Calculated properties

Calculations on NbW on a-HfO2 with r2SCAN meta-GGA (remark: a learned potential made the glass; this method failed a lab check: effective work function on HfO₂) yield a Φm,eff of 3.777 eV.
Calculations on largely disordered LuY on amorphous ZrO2 with r2SCAN meta-GGA (remark: a learned potential made the glass; this method failed its lab check) yield a Φm,eff of 3.612 eV.
With r2SCAN meta-GGA, we obtain for largely disordered PdZr on amorphous HfSiO4 with 7 O/nm² between them (remark: a learned potential made the glass; this method failed its lab check) a Φm,eff of 4.042 eV.
Calculations on crystalline Mo3ZrN4 on a-ZrO2, with 4.5 O/nm² at the interface with r2SCAN meta-GGA (remark: a learned potential made the glass; this method failed its lab check) yield a Φm,eff of 4.815 eV.
With r2SCAN meta-GGA, we obtain for largely disordered MgNb on a-ZrO2, with 7 O/nm² at the interface (remark: a learned potential made the glass; this method failed its lab check) a Φm,eff of 3.560 eV.